At the PBE level, beta′-AgZn shows a conventional cell volume of 32.30 Å³, a number of atoms in the cell of 2 and a volume per atom of 16.15 Å³.

According to r²SCAN, hexagonal Sc<sub>2</sub>RhSi<sub>3</sub> (P6<sub>3</sub>/mmc) has a unit cell volume of 402.0 Å³, a number of atoms in the cell of 24 and a volume per atom of 16.75 Å³.

At the SevenNet-0 (machine-learned potential) level, Ca2Mg2SiGe (Imma) shows a cell volume V of 566.5 Å³ and a number of formula units Z of 4.

According to r²SCAN, rhombohedral Fe<sub>3</sub>Co<sub>3</sub>Pd<sub>2</sub> (R-3m) has a unit cell volume (hexagonal axes, Z = 3) of 302.9 Å³ and a volume per atom of 12.62 Å³.

At the PBE level, hexagonal ScNiP (P-62m) shows a unit cell volume of 126.5 Å³ and a number of atoms in the cell of 9.

At the rev-vdW-DF2 level, orthorhombic SiMoN<sub>2</sub>H<sub>4</sub> (Amm2) shows a conventional cell volume of 174.8 Å³ and a number of atoms in the cell of 16.

At the PBE level, Rb2Li8Be2O7 (Cm) shows a unit-cell volume (38 atoms) of 437.0 Å³ and a volume per atom of 11.50 Å³.

According to PBEsol, In2SnS5 (P1) has a unit-cell volume (8 atoms) of 228.3 Å³.